| formula | space group | system | theory | remark | result |
|---|---|---|---|---|---|
| zinc-blende MnTe | - | (111) in-plane biaxial strain of -1.5% | PBEsol | doubtful | magneto-crystalline anisotropy energy per atom (positive values indicate an easy axis) 0.060 meV atom⁻¹ |
| FeCo4Ni | P6/mmm, hexagonal | lattice parameters set to FeCo4Pt values | PBEsol | doubtful | magneto-crystalline anisotropy energy per atom (positive values indicate an easy axis) -0.099 meV atom⁻¹; uniaxial magnetocrystalline anisotropy constant Ku (positive for easy axis) -1.382 MJ/m³ |